Hf2VSi2Ge [#65] by HSE06 → volume of the conventional unit cell 195.6 Å³, number of formula units Z 2, volume per atom 16.30 Å³
LaAg2GeSi [#107] by r2SCAN → unit cell volume (Z = 2) 203.3 Å³
MgNi3O4 [#166] by PET-OMat-S (machine-learned potential) → volume of the conventional unit cell (hexagonal axes, Z = 3) 227.5 Å³
CoNi4Al5 [C2/m] by MEAM (force field) (remark: doubtful: it relaxed to a cell whose proportions differ from the given one's by over 8%) → volume of the unit cell (20 atoms) 240.5 Å³